{"compound": "trigonal Cu₂MgS₂", "space_group": "P3̄m1, #164", "system": "valence-band holes", "method": "HSE06 with spin–orbit coupling", "maximum S²σ/τ at 300 K [×10¹⁰ W/(m K² s)]": 12, "maximum S²σ/τ at 600 K [×10¹⁰ W/(m K² s)]": 32, "maximum S²σ/τ at 900 K [×10¹⁰ W/(m K² s)]": 66}